Simulation summary

Formula	Space group	Theory	Result
rhombohedral LaPtNiGa intermetallic	R3m	HISS+SOC	unit cell volume (hexagonal axes) 235.5 Å³; number of atoms in the cell 12
cubic NbRu2Mn intermetallic	Fm-3m	rSCAN	unit cell volume 235.9 Å³; number of atoms in the cell 16
hexagonal niobium molybdenum selenide NbMoSe4	P-6m2	optB88-vdW	unit cell volume (Z = 1) 134.1 Å³
orthorhombic Sr2MgPt2 intermetallic	Immm	DFT-r2SCAN	unit cell volume (Z = 2) 246.7 Å³
CaAuBi	P63mc	DFT-r2SCAN	unit cell volume (6 atoms) 157.1 Å³
hexagonal IrCuAl2 intermetallic	P-6m2	DFT-PBEsol	unit cell volume 55.26 Å³; number of formula units Z 1
NaSeS2	C2/c	r²SCAN+rVV10	unit cell volume 386.7 Å³; number of atoms in the cell 16
orthorhombic TiWCoPt intermetallic	Pmmm	DFT-HSE06	unit cell volume 55.63 Å³; number of atoms in the cell 4; volume per atom 13.91 Å³
tetragonal NiCu7 intermetallic	I4/mmm	SG4	unit cell volume (Z = 2) 179.6 Å³; volume per atom 11.23 Å³
tetragonal SrIrIn5 intermetallic	P4/mmm	DFT-r2SCAN	unit cell volume 171.2 Å³; number of formula units Z 1
RbLaBeSe3	Cmcm	r²SCAN+rVV10	unit cell volume 709.2 Å³; number of formula units Z 4; volume per atom 29.55 Å³
ZrNiCu4	F-43m	AM05	unit cell volume 306.9 Å³; number of atoms in the cell 24
tetragonal Y2PtZn intermetallic	P4/mmm	AM05	unit cell volume 84.87 Å³; number of atoms in the cell 4; volume per atom 21.22 Å³
Tutton salt Tl2Zn(SO4)2·6H2O	-	DFT-r2SCAN	unit cell volume 673.9 Å³; number of formula units Z 2
tetragonal PdAgGa2 intermetallic	P4/nmm	DFT-r2SCAN	unit cell volume 1232 Å³; number of formula units Z 18
cubic Pt7Cu intermetallic	Fm-3m	DFT-PBEsol	unit cell volume (32 atoms) 467.9 Å³
triclinic SrH2S4	P-1	rev-vdW-DF2	unit cell volume 141.0 Å³; number of formula units Z 1
monoclinic ZnGe2F6	C2/c	DFT-r2SCAN	unit cell volume (36 atoms) 533.2 Å³
Li3Sm2DyTe6	C2/m	r²SCAN+rVV10	unit cell volume (24 atoms) 695.8 Å³
cubic CaZrO3	Pm-3m	SevenNet-0 (machine-learned potential)	unit cell volume (Z = 1) 72.11 Å³
hexagonal CaAuIn intermetallic	P-6m2	DFT-r2SCAN	unit cell volume 72.69 Å³; number of formula units Z 1
SbAs	P63mc	DFT-r2SCAN	unit cell volume 119.8 Å³; number of formula units Z 2
orthorhombic CaLa2AuAl3Ge2	Amm2	DFT-PBEsol	unit cell volume 393.0 Å³; number of atoms in the cell 18
K2SeCl4	I4/mmm	LAK	unit cell volume (14 atoms) 406.3 Å³; volume per atom 29.02 Å³
orthorhombic yttrium tin silicide YSnSi	Fdd2	PET-OMAD-S (machine-learned potential)	unit cell volume 561.8 Å³; number of formula units Z 8; volume per atom 23.41 Å³
cubic copper gallium chromium selenide CuGaCr4Se8	F-43m	DFT-r2SCAN	unit cell volume (56 atoms) 1156 Å³; volume per atom 20.64 Å³
Ba2AuN	R3m	PET-OMAD-S (machine-learned potential)	unit cell volume (hexagonal axes) 325.2 Å³; number of atoms in the cell 12
Zr2Si	I4/mmm	OFR2	unit cell volume 230.3 Å³; number of formula units Z 4; volume per atom 19.19 Å³
ScTi15O32	Amm2	r²SCAN+U	unit cell volume (96 atoms) 1113 Å³; volume per atom 11.59 Å³
trigonal Ta2Nb intermetallic	P-3m1	DFT-r2SCAN	unit cell volume 54.12 Å³; number of formula units Z 1
monoclinic TlCu(CN)2	P2_1/c	DFT-HSE06	unit cell volume (Z = 4) 531.6 Å³; volume per atom 22.15 Å³
Co2Sb2O5	P41212	r²SCAN+U+rVV10	unit cell volume 476.6 Å³; number of formula units Z 4